formula	symmetry	system	functional	result
Al7S10	R32	(21-31) surface, ending in AlS2 over S and, on the other side, ending in S over AlS	r2SCAN	mean surface energy γ 0.52 J m-2; mean surface stress (fxx + fyy)/2 (tension positive) 0.1 N/m
Co4ZnSi3	R3	(01-12) surface, ending in Zn over Si and, on the other side, ending in CoSi over Co	r2SCAN	mean surface energy γ 2.10 J m-2; mean surface stress (fxx + fyy)/2 (tension positive) 2.4 N/m
tetragonal YHfRu2 (001) surface	P4/mmm	top layer Y, then Ru and, on the other side, top layer Ru, then Hf	r2SCAN	mean surface energy γ 2.17 J m-2; mean surface stress (fxx + fyy)/2 (tension positive) 1.2 N/m
Y3Mg3Ir2Pd	P-62m	(11-20) surface, ending in half a plane of Mg over 2 Mg and, on the other side, ending in half a plane of Mg over 2 Y	r2SCAN	mean surface energy γ 1.19 J m-2; mean surface stress (fxx + fyy)/2 (tension positive) 1.8 N/m
HfNiZn5	P4/mmm	(001) surface, ending in HfZn over 2 Zn and, on the other side, ending in 2 Zn over Ni	r2SCAN	mean surface energy γ 1.54 J m-2; mean surface stress (fxx + fyy)/2 (tension positive) 1.5 N/m
8H-ZnS (10-10) surface	P6_3mc	top layer Zn2S2, then Zn3S3 and, on the other side, top layer Zn3S3, then Zn3S3	r2SCAN	mean surface energy γ 0.85 J m-2; ESS − EV (filled surface states) 2.07 eV; mean surface stress (fxx + fyy)/2 (tension positive) -0.1 N/m
tetragonal BeSiSb2 (101) surface	I-42d	top layer Sb, then Be and, on the other side, top layer Be, then Sb	r2SCAN+rVV10	mean surface energy γ 1.09 J m-2; mean surface stress (fxx + fyy)/2 (tension positive) 1.2 N/m
orthorhombic Mn3Ni2RhP3 (131) surface	Amm2	top layer NiP, then Mn and, on the other side, top layer 2 P, then 2 Mn	r2SCAN	mean surface energy γ 1.21 J m-2; mean surface stress (fxx + fyy)/2 (tension positive) 1.9 N/m
tetragonal LaPt2Ge2 (001) surface	P4/nmm	top layer La, then Pt and, on the other side, top layer Ge, then 2 Pt	r2SCAN	mean surface energy γ 1.41 J m-2; mean surface stress (fxx + fyy)/2 (tension positive) 0.5 N/m
monoclinic Zr5Te8 (001) surface	C2/m	top layer Te, then 2 Te and, on the other side, top layer Te, then 2 Zr	r2SCAN+rVV10	mean surface energy γ 0.79 J m-2; mean surface stress (fxx + fyy)/2 (tension positive) -0.2 N/m
triclinic C4H14Br4N2Pb (001) surface	P-1	top layer half a layer of Pb, then 2 Br and, on the other side, top layer half a layer of Pb, then 2 Br, 2 H, 2 H and 2 N	r2SCAN+rVV10	mean surface energy γ 0.35 J m-2; mean surface stress (fxx + fyy)/2 (tension positive) 0.2 N/m
tetragonal MgHfRhIn (001) surface	P4mm	top layer Mg, then Rh and, on the other side, top layer In, then Hf	r2SCAN	mean surface energy γ 0.87 J m-2; mean surface stress (fxx + fyy)/2 (tension positive) -0.4 N/m
monoclinic NiPtSi2 (100) surface	P2_1/m	top layer half a layer of Si, then Si and 2 Ni and, on the other side, top layer half a layer of Si, then 2 Pt	r2SCAN	mean surface energy γ 2.08 J m-2; mean surface stress (fxx + fyy)/2 (tension positive) 2.6 N/m
tetragonal IrIn3 (100) surface	P4_2/mnm	top layer 2 In, then IrIn2 and, on the other side, top layer IrIn2, then IrIn2	r2SCAN	mean surface energy γ 0.88 J m-2; mean surface stress (fxx + fyy)/2 (tension positive) 1.7 N/m
rhombohedral Mg2MnTi3S8 (01-12) surface	R-3m	top layer Ti2S4, then Mg and, on the other side, top layer Mg, then 2 S	r2SCAN	mean surface energy γ 0.54 J m-2; mean surface stress (fxx + fyy)/2 (tension positive) 1.4 N/m
hexagonal Tm6FeSb2 (0001) surface	P-62m	top layer Tm3Sb2, then Tm3Fe and, on the other side, top layer Tm3Fe, then Tm3Sb2	r2SCAN+rVV10	mean surface energy γ 1.40 J m-2; mean surface stress (fxx + fyy)/2 (tension positive) 1.2 N/m
rhombohedral CaZn3(CO3)4 (11-23) surface	R32	top layer O, then 2 O and C and, on the other side, top layer O, then 2 O, O and Ca	r2SCAN	mean surface energy γ 0.62 J m-2; ESS − EV (filled surface states) 0.29 eV; E_CBM − ESS (lowest unoccupied surface state) 0.59 eV; mean surface stress (fxx + fyy)/2 (tension positive) 1.2 N/m
cubic Pb3SnTe4 (210) surface	Pm-3m	top layer Pb2Te2, then PbSnTe2 and, on the other side, top layer PbSnTe2, then Pb2Te2	r2SCAN+rVV10	mean surface energy γ 0.41 J m-2; mean surface stress (fxx + fyy)/2 (tension positive) 0.1 N/m
monoclinic Pd5Ge (001) surface	C2/m	top layer Pd, then Pd and Pd and, on the other side, top layer Pd, then Pd and Ge	r2SCAN	mean surface energy γ 1.50 J m-2; mean surface stress (fxx + fyy)/2 (tension positive) 1.0 N/m
Hf3Ge2	P4/mbm	(001) surface, ending in 2 Hf over HfGe2 and, on the other side, ending in HfGe2 over 2 Hf	r2SCAN	mean surface energy γ 2.41 J m-2; mean surface stress (fxx + fyy)/2 (tension positive) 2.6 N/m
BiMgO3	R3	(01-12) surface, ending in O over O and BiMg and, on the other side, ending in 2 O over Bi	r2SCAN	mean surface energy γ 0.62 J m-2; mean surface stress (fxx + fyy)/2 (tension positive) 1.5 N/m
triclinic W3TeO12 (100) surface	P1	top layer 2 O, then O and 2 W and, on the other side, top layer 2 O, then O and WTe	r2SCAN	mean surface energy γ 1.06 J m-2; ESS − EV (filled surface states) 0.79 eV; mean surface stress (fxx + fyy)/2 (tension positive) -0.8 N/m
monoclinic LiAsO3 (100) surface	C2/c	top layer half a layer of Li, then O	r2SCAN	mean surface energy γ 0.44 J m-2; mean surface stress (fxx + fyy)/2 (tension positive) -0.4 N/m
trigonal SrRhTeO6 (10-11) surface	P312	top layer 2 O, then Rh and, on the other side, top layer O, then O and Te	r2SCAN	mean surface energy γ 0.88 J m-2; mean surface stress (fxx + fyy)/2 (tension positive) 0.1 N/m